Computed values

[r²SCAN] LaRh2Ga (Pmmn): resistivity times mean free path along worst axis = 37.1 ×10⁻¹⁶ Ω m²
[r²SCAN] CsNdNb₂O₇ (Pmc2₁): bulk over shear modulus = 1.84, longitudinal sound speed = 4.77 km/s, transverse sound speed = 2.68 km/s, mean sound speed = 2.98 km/s, Debye temperature = 357 K, minimum lattice thermal conductivity = 0.91 W/(m K)
[GGA-PBEsol] GaSb6P2As5 (R3m) (remark: without LO-TO splitting): highest zone-center phonon frequency = 295 cm-1
[MACE-MPA-0 (machine-learned potential)] Y2CuZnP2O2 (P-4m2): formation energy = -1.87 eV/atom
[HSE06] BaHfIrAl (F4̄3m): calculated smallest direct gap = 1.173 eV, hole mass (harmonic mean over directions) = 0.181 m_e
[r²SCAN] Ti3Ta2MoB4 (Amm2) (remark: metallic, and in good metals electrons carry most of the heat): bulk over shear modulus = 1.33, longitudinal sound speed = 7.22 km/s, transverse sound speed = 4.42 km/s, mean sound speed = 4.88 km/s, Debye temperature = 639 K, minimum lattice thermal conductivity = 1.7 W/(m K)
[HSE06 + spin-orbit coupling] Ag₂HgGeSeS₃ (Cm): undoped Seebeck coefficient with scattering by density of states (600 K) = -847 μV/K, undoped Seebeck coefficient with scattering by density of states (900 K) = -547 μV/K
[r²SCAN+rVV10] glassy (HfO₂)₀.₆₇(ZrO₂)₀.₂₅(ZnO)₀.₀₈ (remark: a learned potential made the glass): Cahill-Pohl minimum thermal conductivity at 300 K = 0.92 W/(m K), Cahill-Pohl minimum thermal conductivity at high temperature = 1.0 W/(m K), longitudinal speed of sound = 4.83 km/s, transverse speed of sound = 2.52 km/s
[r²SCAN] K6Mg2O5 (C2/m): energy above hull = 86 meV/atom, cohesive energy = 3.40 eV/atom, density = 2.30 g/cm³
[r²SCAN+rVV10] Rb₃U₃NpS₈ (R3̄m): formation energy = -1.82 eV/atom
[r²SCAN] Fe2GaAl (P4/mmm): bulk modulus = 142 GPa
[DD-RSH-CAM] garnet-type Ca₃In₂Si₃O₁₂, N dopant on an O site (remark: further charges may be stable): transition level above valence band (+2/+1) = 2.76 eV, transition level below conduction band (+2/+1) = 4.77 eV, transition level above valence band (+1/0) = 3.25 eV, transition level below conduction band (+1/0) = 4.28 eV